## CaSnN2 (space group R-3m, no. 166)
PET-MAD-S 1.6 (machine-learned potential) results
unit cell volume (hexagonal axes, 12 atoms): 230.3 Å³

## Al5P4Sb (space group R3m, no. 160)
PET-OMAD-S (machine-learned potential) results
unit-cell volume (hexagonal axes): 657.9 Å³
number of formula units Z: 3

## Pb5Sb2OTe (space group P4/mmm, no. 123)
HSE06 results
unit cell volume (Z = 1): 271.7 Å³
volume per atom: 30.19 Å³

## potassium tribromide (space group R-3m, no. 166)
rSCAN results
unit-cell volume (hexagonal axes, 12 atoms): 562.1 Å³

## ZrTiSi2 (space group P2_1/m, no. 11)
r2SCAN results
unit-cell volume (8 atoms): 130.3 Å³

## BaRh2Ge2 (space group I4/mmm)
PBEsol results
volume of the conventional unit cell (10 atoms): 204.2 Å³
volume per atom: 20.42 Å³

## Sr2HfTiO6 (space group Pmm2, no. 25)
r2SCAN results
unit cell volume: 130.2 Å³
number of atoms in the cell: 10

## Al3B5N5As3 (space group P3m1, no. 156)
r2SCAN+rVV10 results
conventional cell volume (Z = 1): 179.7 Å³

## iridium monoboride (space group Cmcm, no. 63)
r2SCAN results
unit cell volume: 91.84 Å³
number of formula units Z: 4

## CdHgSe2 (space group R3m)
r2SCAN results
cell volume (hexagonal axes, 24 atoms): 703.2 Å³

## HfSnS4 (space group Imma, no. 74)
r2SCAN results
cell volume V: 563.0 Å³
number of atoms in the cell: 24

## rhombohedral antimony(III) telluride (space group R-3m, no. 166)
r2SCAN+D4 results
unit cell volume (hexagonal axes, Z = 3): 496.6 Å³
volume per atom: 33.11 Å³